DFT results

r²SCAN predicts that orthorhombic CrAlGe (Fdd2, No. 43) has an intraband plasma frequency of 2.76 eV, a square root of the mean-square Fermi velocity of 3.38 ×10⁵ m/s, a λ × ρ0 of 23.0 ×10⁻¹⁶ Ω m², a lowest Drude plasma frequency of 2.51 eV, a largest intraband plasma frequency of 3.09 eV and an electrical resistivity times electron mean free path (ρ·λ) for transport along the best axis of 18.2 ×10⁻¹⁶ Ω m².
r2SCAN+rVV10 gives monoclinic La₄As₂N₂Se (C2/m, No. 12) an intraband plasma frequency of 0.34 eV, a square root of the mean-square Fermi velocity of 1.94 ×10⁵ m/s, a λ × ρ0 of 873 ×10⁻¹⁶ Ω m², a lowest Drude plasma frequency of 0.26 eV, a largest intraband plasma frequency of 0.41 eV and an electrical resistivity times electron mean free path (ρ·λ) for transport along the best axis of 614 ×10⁻¹⁶ Ω m².
r²SCAN predicts that tetragonal Hf₈RhPd₃ (P4/mmm, No. 123) has an intraband plasma frequency of 4.10 eV, a square root of the mean-square Fermi velocity of 4.33 ×10⁵ m/s, a λ × ρ0 of 13.5 ×10⁻¹⁶ Ω m², a lowest Drude plasma frequency of 2.95 eV, a largest intraband plasma frequency of 4.56 eV and an electrical resistivity times electron mean free path (ρ·λ) for transport along the best axis of 11.2 ×10⁻¹⁶ Ω m².
r²SCAN gives orthorhombic LaZnZr₂N₄ (Cmcm, No. 63) an intraband plasma frequency of 2.74 eV, a square root of the mean-square Fermi velocity of 4.85 ×10⁵ m/s, a λ × ρ0 of 36.0 ×10⁻¹⁶ Ω m², a lowest Drude plasma frequency of 1.41 eV, a largest intraband plasma frequency of 4.28 eV and an electrical resistivity times electron mean free path (ρ·λ) for transport along the best axis of 16.9 ×10⁻¹⁶ Ω m².
r²SCAN gives orthorhombic Mn₂Au₃Al (Cmmm, No. 65) an intraband plasma frequency of 4.21 eV, a square root of the mean-square Fermi velocity of 5.76 ×10⁵ m/s, a λ × ρ0 of 17.3 ×10⁻¹⁶ Ω m², a lowest Drude plasma frequency of 3.99 eV, a largest intraband plasma frequency of 4.37 eV and an electrical resistivity times electron mean free path (ρ·λ) for transport along the best axis of 16.6 ×10⁻¹⁶ Ω m².
r²SCAN gives orthorhombic Sr₃Ag₄Zn₄ (Immm, No. 71) an intraband plasma frequency of 4.68 eV, a square root of the mean-square Fermi velocity of 6.30 ×10⁵ m/s, a λ × ρ0 of 15.4 ×10⁻¹⁶ Ω m², a lowest Drude plasma frequency of 4.45 eV, a largest intraband plasma frequency of 5.10 eV and an electrical resistivity times electron mean free path (ρ·λ) for transport along the best axis of 13.0 ×10⁻¹⁶ Ω m².
r²SCAN gives V12ZnAl3 (Pmmm) an intraband plasma frequency of 2.73 eV, a square root of the mean-square Fermi velocity of 1.96 ×10⁵ m/s, a λ × ρ0 of 14.1 ×10⁻¹⁶ Ω m², a lowest Drude plasma frequency of 2.62 eV, a largest intraband plasma frequency of 2.83 eV and an electrical resistivity times electron mean free path (ρ·λ) for transport along the best axis of 13.0 ×10⁻¹⁶ Ω m².
r²SCAN predicts that Sr2Au2Al (C2/c) has an intraband plasma frequency of 3.59 eV, a square root of the mean-square Fermi velocity of 4.68 ×10⁵ m/s, a λ × ρ0 of 19.3 ×10⁻¹⁶ Ω m², a lowest Drude plasma frequency of 2.81 eV, a largest intraband plasma frequency of 4.56 eV and an electrical resistivity times electron mean free path (ρ·λ) for transport along the best axis of 12.2 ×10⁻¹⁶ Ω m².
r²SCAN gives tetragonal La₅Ge₂Bi (I4/mcm, No. 140) an intraband plasma frequency of 1.49 eV, a square root of the mean-square Fermi velocity of 1.87 ×10⁵ m/s, a λ × ρ0 of 45.8 ×10⁻¹⁶ Ω m², a lowest Drude plasma frequency of 1.28 eV, a largest intraband plasma frequency of 1.59 eV and an electrical resistivity times electron mean free path (ρ·λ) for transport along the best axis of 41.6 ×10⁻¹⁶ Ω m².
r²SCAN gives hexagonal ScRh₃B₄ (P6₃/m, No. 176) an intraband plasma frequency of 1.79 eV, a square root of the mean-square Fermi velocity of 3.32 ×10⁵ m/s, a λ × ρ0 of 57.5 ×10⁻¹⁶ Ω m², a lowest Drude plasma frequency of 1.42 eV, a largest intraband plasma frequency of 2.36 eV and an electrical resistivity times electron mean free path (ρ·λ) for transport along the best axis of 36.4 ×10⁻¹⁶ Ω m².
r²SCAN predicts that Zr5Ru4Al (P4/mmm) has an intraband plasma frequency of 2.43 eV, a square root of the mean-square Fermi velocity of 2.96 ×10⁵ m/s, a λ × ρ0 of 27.4 ×10⁻¹⁶ Ω m², a lowest Drude plasma frequency of 1.78 eV, a largest intraband plasma frequency of 2.70 eV and an electrical resistivity times electron mean free path (ρ·λ) for transport along the best axis of 23.9 ×10⁻¹⁶ Ω m².
r²SCAN predicts that Sr2Rh4Sn3Ge (P-4m2) has an intraband plasma frequency of 3.62 eV, a square root of the mean-square Fermi velocity of 4.84 ×10⁵ m/s, a λ × ρ0 of 19.2 ×10⁻¹⁶ Ω m², a lowest Drude plasma frequency of 2.08 eV, a largest intraband plasma frequency of 4.18 eV and an electrical resistivity times electron mean free path (ρ·λ) for transport along the best axis of 14.5 ×10⁻¹⁶ Ω m².
r²SCAN predicts that Zr3Be2B4 (C2/m) has an intraband plasma frequency of 4.85 eV, a square root of the mean-square Fermi velocity of 5.87 ×10⁵ m/s, a λ × ρ0 of 12.8 ×10⁻¹⁶ Ω m², a lowest Drude plasma frequency of 4.54 eV, a largest intraband plasma frequency of 5.02 eV and an electrical resistivity times electron mean free path (ρ·λ) for transport along the best axis of 11.9 ×10⁻¹⁶ Ω m².
r²SCAN gives orthorhombic Ba₂IrCu (Amm2, No. 38) an intraband plasma frequency of 1.60 eV, a square root of the mean-square Fermi velocity of 3.82 ×10⁵ m/s, a λ × ρ0 of 81.1 ×10⁻¹⁶ Ω m², a lowest Drude plasma frequency of 1.06 eV, a largest intraband plasma frequency of 2.24 eV and an electrical resistivity times electron mean free path (ρ·λ) for transport along the best axis of 45.4 ×10⁻¹⁶ Ω m².
r²SCAN predicts that tetragonal SrMgIr₂Si (P4/nmm, No. 129) has an intraband plasma frequency of 3.43 eV, a square root of the mean-square Fermi velocity of 6.21 ×10⁵ m/s, a λ × ρ0 of 26.8 ×10⁻¹⁶ Ω m², a lowest Drude plasma frequency of 2.57 eV, a largest intraband plasma frequency of 4.71 eV and an electrical resistivity times electron mean free path (ρ·λ) for transport along the best axis of 15.2 ×10⁻¹⁶ Ω m².
r²SCAN predicts that monoclinic CaPtAl₁₁ (C2/m, No. 12) has an intraband plasma frequency of 6.11 eV, a square root of the mean-square Fermi velocity of 8.25 ×10⁵ m/s, a λ × ρ0 of 11.7 ×10⁻¹⁶ Ω m², a lowest Drude plasma frequency of 5.03 eV, a largest intraband plasma frequency of 7.23 eV and an electrical resistivity times electron mean free path (ρ·λ) for transport along the best axis of 8.63 ×10⁻¹⁶ Ω m².